Co4Pt6Ni2Cu3Au (No. 1)
functional: HSE
remark: another spin order may be lower
magnetic moment per formula unit: 11.27 μB

Nb2ClF7 (No. 8)
functional: r2SCAN+rVV10
total spin moment: 0.00 μB/formula unit

Sr2Ca2Cu(PO4)3 (No. 82)
functional: r²SCAN
magnetic moment: 0.00 μB per formula unit

Y2FeBr2 (No. 11)
functional: r2SCAN+rVV10
total magnetic moment: 0.00 μB per formula unit